First-principles data

Formula  Symmetry  Theory  Formation enthalpy [eV per atom]  measured
tetragonal NbPd$_{6}$Sn  P4/mmm, No. 123  GGA-PBEsol  -0.5  -
alpha-WB  I4$_{1}$/amd, No. 141  vdW-DF3-opt2  -0.4  formation enthalpy = -63 kJ/mol (α, tetragonal Bg α-MoB-type, 298 K)